monoclinic Cs3VO3(O2) (No. 8) was studied in r²SCAN, where its volume of the conventional unit cell (Z = 2) equals 399.2 Å³.
Within PET-OMat-S (machine-learned potential), monoclinic Be2Zn4Te2SSe3 (No. 8) is found to have a unit cell volume of 547.4 Å³ and a number of atoms in the cell of 24.
Within LDA, cubic indium zinc fluoride (InZnF3) (No. 221) is found to have a unit cell volume of 65.40 Å³, a number of atoms in the cell of 5 and a volume per atom of 13.08 Å³.
tetragonal intermetallic Ni8Al (No. 139) was studied in GGA-PBEsol, where its volume of the unit cell equals 190.6 Å³, its number of atoms in the cell equals 18 and its volume per atom equals 10.59 Å³.